Computed values

At the PBEsol+DMFT at 600 K with a fixed double counting level, Ti₃Hf (P6₃/mmc) shows a relative DMFT spectral weight of the magnetic ions at the poorer gap edge (taken as 0 for no gap or a gap set by a wide band) of 0.00 % and an electronic heat capacity coefficient by DMFT of 11.64 mJ/(mol K²).
At the DFT-r2SCAN level, Th₂CP (R-3m) shows an E above hull of 0.0 meV atom⁻¹, a cohesion energy of 6.80 eV atom⁻¹, a total DOS at the Fermi energy of 0.41 per eV per atom, a bare electronic specific heat coefficient γ of 3.88 mJ/(mol K²), a density of 9.44 g/cc and a spin-orbit-corrected formation energy per atom of -1.085 eV atom⁻¹.
According to r2SCAN+rVV10, SnYTe₃ (C2/m) has an E above hull of 71 meV atom⁻¹, a cohesion energy of 3.96 eV atom⁻¹, a total DOS at the Fermi energy of 0.06 per eV per atom, a bare electronic specific heat coefficient γ of 0.70 mJ/(mol K²), a density of 5.91 g/cc and a spin-orbit-corrected formation energy per atom of -0.884 eV atom⁻¹.
According to PBEsol+DMFT, Ni2Al3 (I4/mmm) (-2.4% uniaxial strain along [100]) has a Sommerfeld coefficient of 3.115 mJ/(mol K²).
At the DFT-r2SCAN level, Fe₃Mn₁₃ (Amm2) shows an E above hull of 45 meV atom⁻¹, a cohesion energy of 3.45 eV atom⁻¹, a total DOS at the Fermi energy of 0.62 per eV per atom, a bare electronic specific heat coefficient γ of 23.2 mJ/(mol K²) and a density of 6.64 g/cc.
According to DFT-r2SCAN, Ni5InSb (P4/mmm) has an E above hull of 94 meV atom⁻¹, a cohesion energy of 4.08 eV atom⁻¹, a total DOS at the Fermi energy of 0.28 per eV per atom, a bare electronic specific heat coefficient γ of 4.62 mJ/(mol K²), a density of 9.05 g/cc and a spin-orbit-corrected formation energy per atom of -0.050 eV atom⁻¹.
According to DFT-r2SCAN, AlMo₃V₄ (P4/mmm) has an E above hull of 42 meV atom⁻¹, a cohesion energy of 5.06 eV atom⁻¹, a total DOS at the Fermi energy of 0.55 per eV per atom, a bare electronic specific heat coefficient γ of 10.40 mJ/(mol K²) and a density of 7.52 g/cc.
At the DFT-r2SCAN level, gamma-AlLiSiO₄ shows a phonon entropy at 50 K of 3.5 J/(mol K), a phonon entropy at 100 K of 17.5 J/(mol K), a phonon entropy at 200 K of 56.7 J/(mol K), a phonon entropy at 298 K of 94.5 J/(mol K), a phonon entropy at 600 K of 186.9 J/(mol K) and a phonon entropy at 1000 K of 268.1 J/(mol K). Measurements on AlLiSiO4 (β-eucryptite) find a standard entropy of 104 J/(mol K) (298 K).
According to PBEsol+DMFT, CuMo₆Ti₅ (Immm) has a Sommerfeld coefficient of 42.37 mJ/(mol K²).
According to r2SCAN+rVV10, C20H12N4NiS8 (P-1) has an E above hull of 320 meV atom⁻¹, a cohesion energy of 4.99 eV atom⁻¹, a total DOS at the Fermi energy of 0.11 per eV per atom, a bare electronic specific heat coefficient γ of 12.2 mJ/(mol K²) and a density of 1.87 g/cc.
According to PBEsol+DMFT, Cu₄Co₃Sc₂ (Fmmm) has a Sommerfeld coefficient of 58.590 mJ/(mol K²).
According to DFT-r2SCAN, Ti₃ScSb₂ (I4mm) has an E above hull of 16 meV atom⁻¹, a cohesion energy of 4.53 eV atom⁻¹, a total DOS at the Fermi energy of 0.58 per eV per atom, a bare electronic specific heat coefficient γ of 8.22 mJ/(mol K²), a density of 5.96 g/cc and a spin-orbit-corrected formation energy per atom of -0.666 eV atom⁻¹.